Simulation summary

Q: What does r2SCAN meta-GGA give for Ba2MgB2S6 (R-3m)?
A: The ∂Eg/∂p is -65.5 meV/GPa, the calculated band gap volume deformation potential is 2.60 eV, the calculated dE_g^dir/d ln V is 2.60 eV and the incompressibility K is 39.6 GPa.

Task: estimate the r2SCAN meta-GGA result for La3FeSiS7 (P63).
Answer: ∂Eg/∂p -6.9 meV/GPa, calculated band gap volume deformation potential 0.45 eV, calculated dE_g^dir/d ln V 0.44 eV, log-log slope of magnetic moment versus volume 0.24 and incompressibility K 65.6 GPa

Task: estimate the r2SCAN meta-GGA result for silver phosphate (Ag3PO4) (Pmn21).
Answer: ∂Eg/∂p 14.1 meV/GPa, calculated band gap volume deformation potential -1.02 eV, calculated dE_g^dir/d ln V -1.50 eV and incompressibility K 72.4 GPa

Q: What does r²SCAN+rVV10 give for C14H11ClF3N (P-1)?
A: The ∂Eg/∂p is -34.7 meV/GPa, the calculated band gap volume deformation potential is 0.39 eV, the calculated dE_g^dir/d ln V is 0.03 eV and the incompressibility K is 11.1 GPa.

Task: estimate the r2SCAN meta-GGA result for Sr2Ge3O8 (C2/m).
Answer: ∂Eg/∂p 47.5 meV/GPa, calculated band gap volume deformation potential -6.41 eV, calculated dE_g^dir/d ln V -6.96 eV and incompressibility K 135 GPa

Task: estimate the r²SCAN+rVV10 result for K3CeBi3Se8 (R-3m).
Answer: ∂Eg/∂p -13.9 meV/GPa, calculated band gap volume deformation potential 0.44 eV, calculated dE_g^dir/d ln V 0.43 eV and incompressibility K 31.5 GPa

Q: What does r²SCAN+U give for ganomalite (Ca5Pb9MnSi9O33)?
A: The ∂Eg/∂p is -99.6 meV/GPa, the calculated band gap volume deformation potential is 4.59 eV, the calculated dE_g^dir/d ln V is 4.69 eV, the log-log slope of magnetic moment versus volume is 0.00 and the incompressibility K is 46.0 GPa.

Q: What does r²SCAN+rVV10 give for Cu3Ga3Te4Se2 (C2)?
A: The ∂Eg/∂p is 65.1 meV/GPa, the calculated band gap volume deformation potential is -4.03 eV, the calculated dE_g^dir/d ln V is -4.03 eV and the incompressibility K is 61.9 GPa.

Q: What does r2SCAN meta-GGA give for kieserite-type MgSeO4·H2O?
A: The ∂Eg/∂p is 46.5 meV/GPa, the calculated band gap volume deformation potential is -2.20 eV, the calculated dE_g^dir/d ln V is -2.20 eV and the incompressibility K is 47.4 GPa.

Q: What does r²SCAN+rVV10 give for 1T-zirconium diselenide (P-3m1)?
A: The ∂Eg/∂p is -183 meV/GPa, the calculated band gap volume deformation potential is 5.28 eV, the calculated dE_g^dir/d ln V is 3.68 eV and the incompressibility K is 28.9 GPa.

Q: What does r2SCAN meta-GGA give for K4IrO4 (C2/m)?
A: The ∂Eg/∂p is -18.6 meV/GPa, the calculated band gap volume deformation potential is 0.58 eV, the calculated dE_g^dir/d ln V is 0.64 eV, the log-log slope of magnetic moment versus volume is 0.06 and the incompressibility K is 31.2 GPa.

Q: What does r²SCAN+rVV10 give for Ag3PTe4 (Pmn21)?
A: The ∂Eg/∂p is 40.5 meV/GPa, the calculated band gap volume deformation potential is -1.66 eV, the calculated dE_g^dir/d ln V is -1.66 eV and the incompressibility K is 41.0 GPa.